Computed values

PBEsol run on rhombohedral Nb2V3Fe (R-3m) finished: volume of the unit cell (hexagonal axes) = 254.6 Å³, number of formula units Z = 3
r²SCAN run on rhombohedral vanadium aluminum carbide (R-3m) finished: unit cell volume (hexagonal axes) = 144.9 Å³, number of atoms in the cell = 12
r²SCAN run on orthorhombic Bi3NbO7 (C2221) finished: conventional cell volume (Z = 4) = 655.2 Å³
PBEsol run on tetragonal BaAuPdGe2 (I-4m2) finished: conventional cell volume (Z = 2) = 214.6 Å³
SevenNet-0 (machine-learned potential) run on orthorhombic AuGaSSe (I212121) (remark: doubtful: it relaxed to a cell whose proportions differ from the given one's by over 8%) finished: cell volume (16 atoms) = 371.5 Å³
r²SCAN+rVV10 run on rhombohedral NaBaTiNbO6 (R3m) finished: cell volume (hexagonal axes, 30 atoms) = 377.1 Å³
vdW-DF-cx run on tetragonal YAg2 (I4/mmm) finished: conventional cell volume (Z = 2) = 123.7 Å³
PBEsol run on tetragonal niobium diarsenide (I4/mmm) finished: cell volume V = 97.97 Å³, number of formula units Z = 2, volume per atom = 16.33 Å³
PBEsol run on TbPdAl5 (P4/mmm) finished: volume of the conventional unit cell = 124.7 Å³, number of formula units Z = 1
TM run on CoNi (Pm-3m) finished: unit-cell volume (2 atoms) = 21.39 Å³, volume per atom = 10.70 Å³
PET-OMat-S (machine-learned potential) run on orthorhombic hafnium diselenide (Pca21) finished: unit cell volume (12 atoms) = 278.1 Å³, volume per atom = 23.18 Å³
r²SCAN run on monoclinic K2PO4 (P21/c) finished: volume of the unit cell (28 atoms) = 434.8 Å³, volume per atom = 15.53 Å³